First-principles data

Crystal; Space group; System; Method; Result
platinum(IV) sulfate; C2/m; 600 K; r²SCAN+rVV10; upper cut-off frequency enclosing 90% of the integrated spectral thermal conductivity κ(ω) 326 cm^-1
brownmillerite Sr2MnAlO5; -; 600 K; r²SCAN+U; "upper cut-off frequency enclosing 50% of the integrated spectral thermal conductivity κ(ω) 82 cm^-1; upper cut-off frequency enclosing 90% of the integrated spectral thermal conductivity κ(ω) 512 cm^-1"
ordered W0.75Mo0.25Se1.5S0.5; P3m1; 600 K; r²SCAN+rVV10; "upper cut-off frequency enclosing 50% of the integrated spectral thermal conductivity κ(ω) 80 cm^-1; upper cut-off frequency enclosing 90% of the integrated spectral thermal conductivity κ(ω) 127 cm^-1"
Ba3GaS4Cl; Pnma; 300 K; r²SCAN+rVV10; "upper cut-off frequency enclosing 50% of the integrated spectral thermal conductivity κ(ω) 31 cm^-1; upper cut-off frequency enclosing 90% of the integrated spectral thermal conductivity κ(ω) 90 cm^-1"
AgSc(SeO4)2; C2/m; 300 K; DFT (r2SCAN); "upper cut-off frequency enclosing 50% of the integrated spectral thermal conductivity κ(ω) 91 cm^-1; upper cut-off frequency enclosing 90% of the integrated spectral thermal conductivity κ(ω) 370 cm^-1"
ScGaTeO6; P-31c; at 600 K; DFT (r2SCAN); "upper cut-off frequency enclosing 50% of the integrated spectral thermal conductivity κ(ω) 80 cm^-1; upper cut-off frequency enclosing 90% of the integrated spectral thermal conductivity κ(ω) 241 cm^-1"
Cu2BeSiSe4; I-42m; 600 K; DFT (r2SCAN); "upper cut-off frequency enclosing 50% of the integrated spectral thermal conductivity κ(ω) 41 cm^-1; upper cut-off frequency enclosing 90% of the integrated spectral thermal conductivity κ(ω) 104 cm^-1"
full-Heusler Fe2TiSi; -; 300 K; DFT (r2SCAN); "upper cut-off frequency enclosing 50% of the integrated spectral thermal conductivity κ(ω) 209 cm^-1; upper cut-off frequency enclosing 90% of the integrated spectral thermal conductivity κ(ω) 305 cm^-1"
β-manganese dioxide; P4_2/mnm; 300 K; r²SCAN+U; "upper cut-off frequency enclosing 50% of the integrated spectral thermal conductivity κ(ω) 151 cm^-1; upper cut-off frequency enclosing 90% of the integrated spectral thermal conductivity κ(ω) 313 cm^-1"